When GaCr4Te8 [F-43m, no. 216] is calculated with r2SCAN+rVV10, the site-resolved magnetic moment (Ga) is 0.03 μB and the site-resolved magnetic moment (Cr) is 3.09 μB. When Zr2V3Mn [R-3m, no. 166] is calculated with r2SCAN meta-GGA, the site-resolved magnetic moment (Zr) is 0.08 μB, the site-resolved magnetic moment (V) is 1.10 μB and the site-resolved magnetic moment (Mn) is -2.73 μB. We ran r2SCAN+rVV10 on Cu2ZnMnTe4 [I-42m, no. 121] and found that its site-resolved magnetic moment (Cu) is -0.19 μB, its site-resolved magnetic moment (Mn) is 4.05 μB and its site-resolved magnetic moment (Te) is -0.11 μB. We ran r2SCAN meta-GGA on Cr2RhTe4 [Fdd2, no. 43] and found that its site-resolved magnetic moment (Cr) is 3.39 μB and its site-resolved magnetic moment (Rh) is 0.27 μB.